Simulation summary

formula  method  remark  result
C49 ZrSi2(001) deposited on cubic LaRu2(110)  r²SCAN+rVV10  -  work of separation 4.05 J/m²; shortest distance across 2.33 Å; contact potential 0.854 eV
tetragonal ZrAl3(001) deposited on cubic TaN(100)  r²SCAN+rVV10  -  work of separation 2.35 J/m²; shortest distance across 2.08 Å; contact potential 1.17 eV
cubic Fe(110) deposited on cubic KZnF3(110), fit 2  r²SCAN+rVV10  this method failed a lab check: work of separation  work of separation 1.23 J/m²
rhombohedral ZnSnF6(01-12) deposited on hexagonal GaN(11-20)  r²SCAN+rVV10  -  work of separation 1.66 J/m²; shortest distance across 1.87 Å; interface dipole 2.77 eV